DFT results

arsenopyrite-type RuAsS / DFT (r2SCAN) / unit cell volume: 196.9 Å³ / number of atoms in the cell: 12
Al2ZnMgGeTe3 (Pc, monoclinic) / hybrid DFT (HSE06) / cell volume: 468.5 Å³ / number of atoms in the cell: 16 / volume per atom: 29.28 Å³